RbKAgAs (space group P21/m)
functional: r2SCAN+rVV10
CBM effective mass: 0.45 mₑ

BaSrCdBr6 (space group Imm2)
functional: vdW-DF2
CBM effective mass: 0.45 mₑ

SrHo2CuO5 (space group Pnma)
functional: r2SCAN meta-GGA
CBM effective mass: 14.00 mₑ

Li2HfSe3 (space group C2/m)
functional: r2SCAN meta-GGA
CBM effective mass: 0.56 mₑ

CsPuSnF6 (space group P1)
functional: r2SCAN meta-GGA
CBM effective mass: 29.00 mₑ

YTaN2O (space group Fmm2)
functional: r2SCAN meta-GGA
CBM effective mass: 0.47 mₑ

K2MnZr2Se6 (space group C2/m)
functional: r2SCAN+rVV10
CBM effective mass: 1.00 mₑ

SrPbSnO4 (space group Cmcm)
functional: HLE16
CBM effective mass: 0.66 mₑ

C14H12Br2N2Pb (space group C2/c)
functional: r2SCAN+rVV10
CBM effective mass: 22.00 mₑ

Ba3GeO5 (space group R3m)
functional: r2SCAN meta-GGA
CBM effective mass: 0.47 mₑ

Cs2TlCaCl5 (space group P4/mmm)
functional: r2SCAN+rVV10
CBM effective mass: 0.71 mₑ

Mg3Zn3Se5Te (space group P3m1)
functional: GGA-PBEsol
CBM effective mass: 0.13 mₑ

Ca3Sn2GeTe6 (space group P1)
functional: GGA-PBEsol
remark: doubtful
CBM effective mass: 0.17 mₑ

Rb5Br4Cl (space group I4/mmm)
functional: r2SCAN+rVV10
CBM effective mass: 0.40 mₑ

tetragonal Nd2MoO6 (space group I41/acd)
functional: r2SCAN meta-GGA
CBM effective mass: 4.00 mₑ

C5H3BrN2Se2 (space group P1), at a pressure of 4 GPa
functional: optB88-vdW
CBM effective mass: 0.86 mₑ

Rb2ZnSeS (space group P21/m)
functional: r2SCAN+rVV10
CBM effective mass: 0.30 mₑ

Na3Ag3Sb2 (space group R-3m)
functional: r2SCAN+SOC
remark: doubtful
CBM effective mass: 0.19 mₑ

Ag2Cr3TaS8 (space group P1)
functional: r2SCAN meta-GGA
CBM effective mass: 4.50 mₑ

C4H12Ag2N4O8Pt (space group P21/c), at 1.5 GPa
functional: r2SCAN+D3(BJ)
CBM effective mass: 1.98 mₑ

BaGe2O2N2 (space group Pbcn)
functional: r2SCAN meta-GGA
CBM effective mass: 0.67 mₑ

Rb2NaAgTiTe4 (space group C222)
functional: GGA-PBEsol
CBM effective mass: 1.06 mₑ

SrThBr6 (space group C2/m)
functional: r2SCAN+rVV10
CBM effective mass: 38.00 mₑ

Ba3CaOs2O9 (space group P-3m1)
functional: r2SCAN meta-GGA
CBM effective mass: 1.80 mₑ

In3AlP3Sb (space group R3m)
functional: revTPSS
CBM effective mass: 0.09 mₑ

As2Se3 (space group C2/m), at a pressure of 4.5 GPa
functional: MS-B86bl
CBM effective mass: 0.20 mₑ
measured: As2Se3 (phase not stated) at ambient pressure: electron mass = 0.36 m_e

CsBeSb (space group P-6m2)
functional: HSE06 hybrid DFT
remark: doubtful
CBM effective mass: 0.37 mₑ

K2Li2SnTe4 (space group C222)
functional: GGA-PBEsol
CBM effective mass: 0.28 mₑ

RbCdInCl6 (space group P312)
functional: r2SCAN+rVV10
CBM effective mass: 0.70 mₑ

CsMgIrCl6 (space group P312)
functional: r2SCAN meta-GGA
remark: doubtful
CBM effective mass: 5.09 mₑ

GaAlS2Se (space group Cm)
functional: HSE12
CBM effective mass: 0.26 mₑ

SiGeS2Se2 (space group Imma)
functional: SOGGA
CBM effective mass: 0.29 mₑ